Simulation summary

Formula & Space group & Theory & Result \\
\hline
Tl2ThSnS4 & P2/m & r2SCAN+rVV10 & cell volume 221.1 Å³; number of atoms in the cell 8 \\
Zr₃Cd₂B₄ & P3̄m1 & r2SCAN+rVV10 & unit cell volume (9 atoms) 126.7 Å³ \\
ordered PbSnS₀.₅Se₁.₅ & C2/m & PBEsol & volume of the conventional unit cell 426.2 Å³; number of atoms in the cell 16 \\
CFN & P4/nmm & r2SCAN+rVV10 & conventional cell volume 98.83 Å³; number of atoms in the cell 6; volume per atom 16.47 Å³ \\
CaGe & Cmcm & LDA & cell volume 188.2 Å³; number of formula units Z 4 \\
cubic SrTiO3 & Pm-3m & MS2 & unit cell volume (Z = 1) 60.00 Å³ \\
ZnCd₃S₃Se & Cm & Stillinger-Weber (force field) & unit cell volume 387.7 Å³; number of formula units Z 2 \\
Ta₂Cu₂Si₂AsP & P4mm & PET-OMat-S (machine-learned potential) & unit cell volume 117.6 Å³; number of formula units Z 1 \\
InGa3N4 & P-4m2 & SCAN & conventional cell volume 98.68 Å³; number of formula units Z 1 \\
LiScGeO₄ & Pnma & r²SCAN & unit cell volume 316.7 Å³; number of formula units Z 4 \\
In₄N₃Sb & P3m1 & r2SCAN+D3(BJ) & unit cell volume (8 atoms) 157.2 Å³; volume per atom 19.65 Å³ \\
MnAl₅ & P6̄2m & SevenNet-0 (machine-learned potential) & cell volume V 89.41 Å³; number of atoms in the cell 6 \\
CsAuCuCl₃ & Ama2 & WC & unit cell volume 624.3 Å³; number of atoms in the cell 24 \\
B2 NbRu & - & PBE & cell volume 32.12 Å³; number of formula units Z 1 \\
YSc2Al3N6 & Cm & PET-OMat-S+D3(BJ) (machine-learned potential) & volume of the conventional unit cell 251.5 Å³; number of formula units Z 2 \\
YScGaN3 & Imm2 & r²SCAN & unit cell volume 143.9 Å³; number of atoms in the cell 12; volume per atom 11.99 Å³ \\